{"formula": "NaCl-type MgTe", "xc": "r2SCAN-L", "volume of the conventional unit cell [Å³]": 207.2, "number of atoms in the cell": 8}
{"formula": "MgSc2Ir", "sg": "#123", "xc": "OFR2", "volume of the conventional unit cell (4 atoms) [Å³]": 80.19}